[PBEsol with the coupling to phonons] L12 Ni3Ge [Pm-3m]: Sommerfeld coefficient = 6.49 mJ/(mol K²)